DFT results

anatase-type SnO2 was studied in LDA, where its unit cell volume (12 atoms) equals 162.4 Å³ and its volume per atom equals 13.53 Å³.
Within AM05+U, Ca2CdZn2Te5 (I-4m2) is found to have a volume of the unit cell (20 atoms) of 695.5 Å³.